DFT results

- C3H5N5O2 (C2/c): r2SCAN+rVV10 shifted to the HSE06 gap direct optical absorption onset E_onset at 1 μm⁻¹ 4.55 eV, calculated E_onset − Eg 0.00 eV, direct optical absorption onset E_onset at 10 μm⁻¹ 4.57 eV, direct optical absorption coefficient α at λ = 589 nm 0.00 per μm, η_max of an ideal 0.5 μm thick solar cell (direct transitions only) 0.0 %
- Y-Ru compound Y3Ru (Pnma), (0 1 0) slab: r²SCAN work function Φ 2.7 eV
- Tl4ScBr7 (thallium scandium bromide) (C2/m): r2SCAN+rVV10 electron effective mass me* along the b direction 1.2 m_0, electron m* (∥ c) 9.9 m_0
- NpTiCl6 (neptunium titanium chloride) (C2/m): r2SCAN+U+rVV10 energy above the hull (EAH) 93 meV per atom, mass density 3.90 g/cc, formation energy with SOC -2.052 eV atom⁻¹
- VRhGa (P63/mmc): r²SCAN V 3d contribution to N(EF) in states per eV per V atom 1.17, Rh 4d contribution to N(EF) in states per eV per Rh atom 0.40, Ga 4s contribution to N(EF) in states per eV per Ga atom 0.012, Ga 4p contribution to N(EF) in states per eV per Ga atom 0.10
- TiV3O8 (titanium vanadium oxide) (P1), for T = 600 K: r2SCAN+U κL along a 4.7 W/mK, LTC along the b-axis 3.7 W/mK, κph ∥ c 3.9 W/mK
- GeSi6C (P3m1), +1% (0001) biaxial strain: r2SCAN+rVV10 calculated bandgap 0.0 eV
- rhombohedral Ca3SiO5, Li(Ca), Wyckoff position 9b at (0.18, 0.82, 0.55): HSE (remark: further charges may be stable; The perfect crystal gains by a distortion that a defect or a carrier set off in another calculation, so it is probably unstable at 0 K, and these numbers are for the undistorted form) ε(-/0) − Ev 0.88 eV, Ec − ε(-/0) 3.94 eV